MgScPt (P-62m), (10-10) surface, 6.1 Å film by r2SCAN+SOC => work function φ 3.56 eV
TlNdTe2 (R-3m), temperature: 300 by r2SCAN+rVV10 => largest eigenvalue of κ_lat (r2SCAN, phonon BTE, T = 300 K) 1.33 W/(m·K), average lattice thermal conductivity κ_L at 300 K without isotope scattering (Boltzmann transport equation, r2SCAN) 1.28 W/(m·K), r2SCAN+rVV10 four-phonon scattering fraction for heat-carrying modes at 300 K 16 %, r2SCAN BTE mean free path Λ_50 at 50% thermal conductivity accumulation at 300 K 17.1 nm, lattice thermal conductivity along the a axis at 300 K from the Boltzmann transport equation with r2SCAN 1.33 W/(m·K), r2SCAN lattice thermal conductivity κ_L in the b direction at 300 K from the phonon Boltzmann equation 1.33 W/(m·K)